PBEsol+DMFT run on AlCo3IrTi3 [C222_1] finished: electronic specific heat coefficient = 39.104 mJ/(mol K²)